Computed values

Within r²SCAN+rVV10, La (001) deposited on Ti-terminated Ti$_{2}$SnC (0001) (211 MAX type) (remark: this method failed its lab check) is found to have an ideal work of separation (W$_{sep}$) of 2.43 J/m2, an adhesion energy W$_{ad}$ (capped at twice the metal's surface energy) of 1.68 J/m2 and a wetting angle of 0 degrees.
Within r2SCAN, Am$_{2}$ZnBaS$_{5}$ (I4/mcm) is found to have a product of resistivity and electron mean free path along the least favourable axis of 109 ×10⁻¹⁶ Ω m² and a spin polarization of the current of 100 %.
Ir$_{5}$Mo (Cmmm) (12 GPa) was studied in HSE06, where its volume per atom equals 14 A^3/atom.
Within r²SCAN+SOC, Al$_{2}$Zn$_{4}$Ba$_{2}$SiGe (Amm2) is found to have a heat of formation of -0.3 eV per atom.
Sb$_{3}$NS$_{3}$ (P6$_{3}$/m) was studied in r²SCAN+rVV10, where its S 3p PDOS per atom integrated over occupied states equals 4.6 and its occupied S 3p band center relative to the valence band maximum equals -2.78 eV.
Hf3Co2Si2Ge (Cmc21) was studied in HSE06, where its heat of formation equals -0.7 eV per atom.
Within r2SCAN, Y3Ni2Cu9 (Immm) is found to have a principal component of the electric field gradient at the nickel site of 0.73 ×10²¹ V/m², a (V$_{xx}$ − V$_{yy}$)/V$_{zz}$ at the Ni site of 0.47, a magnitude of the Ni quadrupole coupling constant of 2.87 MHz and a maximum nickel nuclear quadrupole resonance (NQR) frequency of 1.49 MHz.
Within HSE06, InCaI$_{3}$ (R3m) is found to have a theoretical electronic band gap of 4.1 eV.